Simulation summary

TlPbI₂Cl (space group Cmcm, orthorhombic) | r2SCAN+rVV10 shifted to the HSE06 gap | direct absorption onset at α = 1 μm⁻¹ 3.27 eV | calculated absorption edge offset above Eg 0.16 eV | direct absorption onset at α = 10 μm⁻¹ 3.72 eV | direct absorption coefficient at 589 nm 0.00 per μm | ideal PCE at 0.5 μm absorber thickness (direct transitions only) 2.3 %
Y₂MgNiO₆ (space group R3̄, rhombohedral) | r2SCAN+U shifted to the HSE06 gap | direct absorption onset at α = 1 μm⁻¹ 3.46 eV | calculated absorption edge offset above Eg 0.55 eV | direct absorption onset at α = 10 μm⁻¹ 3.49 eV | direct absorption coefficient at 589 nm 0.00 per μm | ideal PCE at 0.5 μm absorber thickness (direct transitions only) 1.2 %
NaZnFe₂(PO₄)₃ (space group P2₁2₁2₁, orthorhombic) | r2SCAN+U shifted to the HSE06 gap | direct absorption onset at α = 1 μm⁻¹ 4.01 eV | calculated absorption edge offset above Eg 0.05 eV | direct absorption onset at α = 10 μm⁻¹ 4.24 eV | direct absorption coefficient at 589 nm 0.00 per μm | ideal PCE at 0.5 μm absorber thickness (direct transitions only) 0.0 %
BaCu₄TiO(PO₄)₄ (space group P4/nmm, tetragonal) | r2SCAN shifted to the HSE06 gap | direct absorption onset at α = 1 μm⁻¹ 4.24 eV | calculated absorption edge offset above Eg 0.10 eV | direct absorption onset at α = 10 μm⁻¹ 4.33 eV | direct absorption coefficient at 589 nm 0.00 per μm | ideal PCE at 0.5 μm absorber thickness (direct transitions only) 0.0 %
HoYSe₂Br₂ (space group Pmm2, orthorhombic) | r2SCAN+rVV10 shifted to the HSE06 gap (remark: 4f levels left out) | direct absorption onset at α = 1 μm⁻¹ 3.82 eV | calculated absorption edge offset above Eg 0.63 eV | direct absorption onset at α = 10 μm⁻¹ 3.92 eV | direct absorption coefficient at 589 nm 0.00 per μm | ideal PCE at 0.5 μm absorber thickness (direct transitions only) 0.4 %
RaPbZrTiO₆ (space group P4mm, tetragonal) | r2SCAN shifted to the HSE06 gap | direct absorption onset at α = 1 μm⁻¹ 4.22 eV | calculated absorption edge offset above Eg 1.16 eV | direct absorption onset at α = 10 μm⁻¹ 4.94 eV | direct absorption coefficient at 589 nm 0.00 per μm | ideal PCE at 0.5 μm absorber thickness (direct transitions only) 0.0 %
Tl2AgCaBr5 (space group Cmc21) | r2SCAN+rVV10 shifted to the HSE06 gap | direct absorption onset at α = 1 μm⁻¹ 3.87 eV | calculated absorption edge offset above Eg 0.28 eV | direct absorption onset at α = 10 μm⁻¹ 4.32 eV | direct absorption coefficient at 589 nm 0.00 per μm | ideal PCE at 0.5 μm absorber thickness (direct transitions only) 0.2 %
PbPaCl₆ (space group P3̄1c, trigonal) | r2SCAN+rVV10 shifted to the HSE06 gap | direct absorption onset at α = 1 μm⁻¹ 4.16 eV | calculated absorption edge offset above Eg 1.00 eV | direct absorption onset at α = 10 μm⁻¹ 5.92 eV | direct absorption coefficient at 589 nm 0.00 per μm | ideal PCE at 0.5 μm absorber thickness (direct transitions only) 0.5 %
RbSr2Ta3O10 (space group P4/mmm) | r2SCAN shifted to the HSE06 gap | direct absorption onset at α = 1 μm⁻¹ 4.79 eV | calculated absorption edge offset above Eg 1.25 eV | direct absorption onset at α = 10 μm⁻¹ 5.66 eV | direct absorption coefficient at 589 nm 0.00 per μm | ideal PCE at 0.5 μm absorber thickness (direct transitions only) 0.0 %
C₁₂H₂₂O₆Zn (space group P1̄, triclinic) | r2SCAN+rVV10 shifted to the HSE06 gap | direct absorption onset at α = 1 μm⁻¹ 4.46 eV | calculated absorption edge offset above Eg 0.20 eV | direct absorption onset at α = 10 μm⁻¹ 4.57 eV | direct absorption coefficient at 589 nm 0.00 per μm | ideal PCE at 0.5 μm absorber thickness (direct transitions only) 0.0 %
NaLiFeCl₄ (space group Imma, orthorhombic) | r2SCAN+U shifted to the HSE06 gap | direct absorption onset at α = 1 μm⁻¹ 4.09 eV | calculated absorption edge offset above Eg 0.37 eV | direct absorption onset at α = 10 μm⁻¹ 5.65 eV | direct absorption coefficient at 589 nm 0.00 per μm | ideal PCE at 0.5 μm absorber thickness (direct transitions only) 0.0 %
Na₂Ni₂TeO₆ (space group C2/m, monoclinic) | r2SCAN+U shifted to the HSE06 gap | direct absorption onset at α = 1 μm⁻¹ 4.95 eV | calculated absorption edge offset above Eg 0.88 eV | direct absorption onset at α = 10 μm⁻¹ 5.30 eV | direct absorption coefficient at 589 nm 0.00 per μm | ideal PCE at 0.5 μm absorber thickness (direct transitions only) 0.0 %
NiSb₂F₈ (space group C2/c, monoclinic) | r2SCAN+U shifted to the HSE06 gap | direct absorption onset at α = 1 μm⁻¹ 5.87 eV | calculated absorption edge offset above Eg 0.10 eV | direct absorption onset at α = 10 μm⁻¹ 6.52 eV | direct absorption coefficient at 589 nm 0.00 per μm | ideal PCE at 0.5 μm absorber thickness (direct transitions only) 0.0 %
Pb(PF6)F (space group P-1) | r2SCAN+rVV10 shifted to the HSE06 gap | direct absorption onset at α = 1 μm⁻¹ 7.39 eV | calculated absorption edge offset above Eg 0.18 eV | direct absorption onset at α = 10 μm⁻¹ 7.73 eV | direct absorption coefficient at 589 nm 0.00 per μm | ideal PCE at 0.5 μm absorber thickness (direct transitions only) 0.0 %
C₁₁H₁₇ClO₃Pd (space group P1̄, triclinic) | r2SCAN+rVV10 shifted to the HSE06 gap | direct absorption onset at α = 1 μm⁻¹ 3.82 eV | calculated absorption edge offset above Eg 0.20 eV | direct absorption onset at α = 10 μm⁻¹ 4.37 eV | direct absorption coefficient at 589 nm 0.00 per μm | ideal PCE at 0.5 μm absorber thickness (direct transitions only) 0.4 %
NaPO₂F₂ (space group P1̄, triclinic) | r2SCAN shifted to the HSE06 gap | direct absorption onset at α = 1 μm⁻¹ 7.82 eV | calculated absorption edge offset above Eg 0.60 eV | direct absorption onset at α = 10 μm⁻¹ 9.27 eV | direct absorption coefficient at 589 nm 0.00 per μm | ideal PCE at 0.5 μm absorber thickness (direct transitions only) 0.0 %
RbSn₂Br₅ (space group I4/mcm, tetragonal) | r2SCAN+rVV10 shifted to the HSE06 gap | direct absorption onset at α = 1 μm⁻¹ 3.26 eV | calculated absorption edge offset above Eg 0.24 eV | direct absorption onset at α = 10 μm⁻¹ 3.42 eV | direct absorption coefficient at 589 nm 0.00 per μm | ideal PCE at 0.5 μm absorber thickness (direct transitions only) 2.3 %
C₈H₁₅AlN₄O₈P₂ (space group P1̄, triclinic) | r2SCAN+rVV10 shifted to the HSE06 gap | direct absorption onset at α = 1 μm⁻¹ 5.85 eV | calculated absorption edge offset above Eg 0.08 eV | direct absorption onset at α = 10 μm⁻¹ 5.99 eV | direct absorption coefficient at 589 nm 0.00 per μm | ideal PCE at 0.5 μm absorber thickness (direct transitions only) 0.0 %
C5H3BrOS (space group P21/c) | r2SCAN+rVV10 shifted to the HSE06 gap | direct absorption onset at α = 1 μm⁻¹ 3.64 eV | calculated absorption edge offset above Eg 0.18 eV | direct absorption onset at α = 10 μm⁻¹ 3.67 eV | direct absorption coefficient at 589 nm 0.00 per μm | ideal PCE at 0.5 μm absorber thickness (direct transitions only) 0.7 %
Zn₂Ti₃O₈ (space group C2/m, monoclinic) | r2SCAN shifted to the HSE06 gap | direct absorption onset at α = 1 μm⁻¹ 4.31 eV | calculated absorption edge offset above Eg 0.38 eV | direct absorption onset at α = 10 μm⁻¹ 4.67 eV | direct absorption coefficient at 589 nm 0.00 per μm | ideal PCE at 0.5 μm absorber thickness (direct transitions only) 0.0 %
Cs₃Ga₃V₄O₁₆ (space group P1̄, triclinic) | r2SCAN shifted to the HSE06 gap | direct absorption onset at α = 1 μm⁻¹ 4.48 eV | calculated absorption edge offset above Eg 0.08 eV | direct absorption onset at α = 10 μm⁻¹ 5.06 eV | direct absorption coefficient at 589 nm 0.00 per μm | ideal PCE at 0.5 μm absorber thickness (direct transitions only) 0.0 %
MgNi₂O₃ (space group P3̄m1, trigonal) | r2SCAN+U shifted to the HSE06 gap | direct absorption onset at α = 1 μm⁻¹ 5.13 eV | calculated absorption edge offset above Eg 0.12 eV | direct absorption onset at α = 10 μm⁻¹ 5.32 eV | direct absorption coefficient at 589 nm 0.00 per μm | ideal PCE at 0.5 μm absorber thickness (direct transitions only) 0.0 %
Tl₂U₃WO₁₂ (space group P1̄, triclinic) | r2SCAN+U shifted to the HSE06 gap | direct absorption onset at α = 1 μm⁻¹ 4.11 eV | calculated absorption edge offset above Eg 1.25 eV | direct absorption onset at α = 10 μm⁻¹ 4.49 eV | direct absorption coefficient at 589 nm 0.00 per μm | ideal PCE at 0.5 μm absorber thickness (direct transitions only) 0.9 %
C15H10Br2N2O2 (space group P-1) | r2SCAN+rVV10 shifted to the HSE06 gap | direct absorption onset at α = 1 μm⁻¹ 2.84 eV | calculated absorption edge offset above Eg 0.01 eV | direct absorption onset at α = 10 μm⁻¹ 3.07 eV | direct absorption coefficient at 589 nm 0.00 per μm | ideal PCE at 0.5 μm absorber thickness (direct transitions only) 5.9 %